{"compound": "tetragonal In2GeSe", "space_group": "I-42d, tetragonal", "method": "HSE06 with spin-orbit coupling where it matters, at 300 K", "HSE06 hole DOS mass [m0]": 1.01}
{"compound": "orthorhombic Na2AuAs", "space_group": "Cmcm, orthorhombic", "system": "carriers: holes", "method": "HSE06 with spin-orbit coupling where it matters, at 300 K", "HSE06 hole DOS mass [m0]": 1.48}
{"compound": "trigonal BaZnO2", "space_group": "P3_121, trigonal", "method": "HSE06 with spin-orbit coupling where it matters, at 300 K", "HSE06 hole DOS mass [m0]": 4.88}